Simulation summary

LDA gives Bi2MgPb (P4/mmm, no. 123) a cell volume V (4 atoms) of 111.0 Å³ and a volume per atom of 27.74 Å³.
r²SCAN+U predicts that Mn2O8Si2Te (Cm, no. 8) has a cell volume V of 372.1 Å³ and a number of atoms in the cell of 26.
r²SCAN gives ScPdAs (P-62m) a cell volume V of 154.3 Å³ and a number of formula units Z of 3.
r²SCAN+rVV10 predicts that La2O5Sn2 (Pnma, no. 62) has a cell volume V (36 atoms) of 620.6 Å³ and a volume per atom of 17.24 Å³.
PBEsol predicts that NTiY3 (Pm-3m, no. 221) has a cell volume V (5 atoms) of 107.5 Å³.
PBE gives AlGaS3 (R3c, no. 161) a cell volume V (hexagonal axes) of 542.6 Å³ and a number of atoms in the cell of 30.
PBEsol predicts that Au2PbSn3Sr3 (Cm, no. 8) has a cell volume V of 509.8 Å³ and a number of formula units Z of 2.
SevenNet-0 (machine-learned potential) gives TaRuCN (P3m1) (remark: doubtful: it relaxed to a cell whose proportions differ from the given one's by over 8%) a cell volume V (4 atoms) of 46.27 Å³ and a volume per atom of 11.57 Å³.
r²SCAN gives PtS6Se2Zr3 (R-3m, no. 166) a cell volume V (hexagonal axes, 36 atoms) of 844.2 Å³.
PBEsol predicts that FHg2P (R3m, no. 160) has a cell volume V (hexagonal axes, 12 atoms) of 277.3 Å³ and a volume per atom of 23.11 Å³.
PET-OMat-S (machine-learned potential) predicts that Cr2W (P6_3/mmc, no. 194) has a cell volume V of 157.7 Å³, a number of formula units Z of 4 and a volume per atom of 13.14 Å³.
r²SCAN predicts that B2S3 (P1, no. 1) has a cell volume V (25 atoms) of 1188 Å³.
r²SCAN predicts that Ra2SbSe (I4_1/amd, no. 141) has a cell volume V (32 atoms) of 1490 Å³.
HSE06 gives Heusler Co2MnSi (Fm-3m, no. 225) a cell volume V of 175.5 Å³, a number of atoms in the cell of 16 and a volume per atom of 10.97 Å³.
PBE gives MoO6Re (Cmmm, no. 65) a cell volume V of 719.4 Å³ and a number of formula units Z of 6.
PBEsol predicts that Fe3Li (Pm-3m, no. 221) has a cell volume V (Z = 1) of 42.37 Å³.
r²SCAN predicts that C4Sc3W (Immm, no. 71) has a cell volume V of 190.6 Å³ and a number of atoms in the cell of 16.
r²SCAN gives Cu2SnTe4Tl2 (Fmm2, no. 42) a cell volume V (Z = 4) of 1051 Å³.
r²SCAN+rVV10 gives β-SnS (Cmcm) a cell volume V (8 atoms) of 190.9 Å³.
PBEsol gives Ag2Co3Eu (P6/mmm, no. 191) a cell volume V (6 atoms) of 96.37 Å³ and a volume per atom of 16.06 Å³.
r²SCAN predicts that HfN3Y2 (Immm, no. 71) has a cell volume V of 160.9 Å³ and a number of formula units Z of 2.
r²SCAN gives MgSc2Ga2O7 (Pm) a cell volume V (24 atoms) of 267.1 Å³ and a volume per atom of 11.13 Å³.
PBE gives CdHgSe2 (P3m1) a cell volume V of 121.3 Å³ and a number of formula units Z of 1.
PET-MAD-S 1.6+D3(BJ) (machine-learned potential) predicts that Cd6SSeTe4 (C222, no. 21) has a cell volume V (Z = 2) of 762.3 Å³.